{"formula": "Ge", "case": "indium substitutional complexed with a tin substitutional", "xc": "HSE06", "M_tot (q = -1) [μB]": 0}